Calculated properties

Compound & Space group & Case & Functional & Remark & Seebeck coefficient at 600 K and a carrier concentration of 1e+18 cm⁻³ [uV/K] & Seebeck coefficient at 600 K and a carrier concentration of 1e+19 cm⁻³ [uV/K] & Seebeck coefficient at 600 K and a carrier concentration of 1e+20 cm⁻³ [uV/K] & Seebeck coefficient at 600 K and a carrier concentration of 1e+21 cm⁻³ [uV/K] \\
\hline
BaHgS2 & Pmc21 & valence-band holes & HSE06 with spin–orbit coupling & - & 662 & 464 & 272 & 109 \\
ordered Hg0.2Cd0.8O & C2/m & valence-band holes & r2SCAN with spin–orbit coupling & The undoped crystal's own electrons and holes change the coefficient by 10 μV/K or more up to 10²¹ per cm³ at 300 K, up to 10²¹ at 600 K and up to 10²¹ at 900 K, and the second set's often at heavier doping and lower temperature too. Those values hang on the overlap, and on giving electrons and holes the same relaxation time. r2SCAN can close a real gap & 30 & 33 & 54 & 126 \\
Ba3SrZn2W2O12 & R3m & valence-band holes & r2SCAN with spin–orbit coupling & - & 788 & 590 & 392 & 198 \\
YSc3(BO3)4 & R32 & electrons in the conduction band & HSE06 with spin–orbit coupling & The electrons are so heavy that they may hop rather than move in bands, which the calculation assumes & -818 & -620 & -421 & -220 \\
MgBeS2 & Cm & electrons in the conduction band & r2SCAN with spin–orbit coupling & - & -589 & -391 & -202 & -59 \\
FeRuP4 & P2/m & electrons in the conduction band & r2SCAN with spin–orbit coupling & The undoped crystal's own electrons and holes change the coefficient by 10 μV/K or more up to 10¹⁹ per cm³ at 600 K and up to 10²⁰ at 900 K, and the second set's often at heavier doping and lower temperature too. Those values, of which some even have their sign reversed, hang on the gap, and on giving electrons and holes the same relaxation time. r2SCAN usually makes a gap too narrow. HSE06 gives these bands a gap of 1.11 eV & -17 & -424 & -309 & -137 \\
GaGeAsS & P3m1 & electrons in the conduction band & HSE06 with spin–orbit coupling & - & -622 & -426 & -244 & -95 \\
Ba2SeO5 & I4mm & valence-band holes & HSE06 with spin–orbit coupling & The holes are so heavy that they may hop rather than move in bands, which the calculation assumes & 806 & 607 & 409 & 213 \\